Simulation summary

We ran MACE-MPA-0 (machine-learned potential) on lutetium(III) phosphate (LuPO4) (P6_422) and found that its unit cell volume (18 atoms) is 247.6 Å³. When WMo3S3Se5 (Pm) is calculated with PBE+D3(BJ), the volume of the conventional unit cell is 226.7 Å³, the number of formula units Z is 1 and the volume per atom is 18.89 Å³. When Ge(PO4)F (Pnma) is calculated with r2SCAN, the cell volume (28 atoms) is 306.6 Å³ and the volume per atom is 10.95 Å³. When NbNi2Al3 (P4/mmm) is calculated with WC, the unit cell volume is 80.16 Å³ and the number of formula units Z is 1. We ran HSE06 on Cs2LaBiSe4 (P2/m) and found that its conventional cell volume (Z = 1) is 281.6 Å³. We ran MACE-MPA-0 (machine-learned potential) on ScGa2AlO6 (R3) and found that its unit-cell volume (hexagonal axes) is 303.5 Å³ and its number of atoms in the cell is 30. We ran PBE on Tm3Ni6Si2 (Im-3m) and found that its volume of the unit cell (44 atoms) is 656.0 Å³ and its volume per atom is 14.91 Å³. We ran r2SCAN+U on LaMnHfO5 (P2_1) and found that its unit cell volume (Z = 4) is 423.0 Å³ and its volume per atom is 13.22 Å³. When Cd4La3YPd8 (R-3m) is calculated with r2SCAN, the conventional cell volume (hexagonal axes) is 1035 Å³ and the number of formula units Z is 3. We ran HSE06 on La2CdO4 (C2/m) and found that its volume of the conventional unit cell (28 atoms) is 490.0 Å³. When HfZrSi2S2 (Imma) is calculated with PET-OMat-S+D3(BJ) (machine-learned potential), the unit-cell volume is 392.4 Å³ and the number of formula units Z is 4. We ran HSE06 on KN3H (P1) and found that its unit cell volume (Z = 8) is 701.2 Å³ and its volume per atom is 17.53 Å³.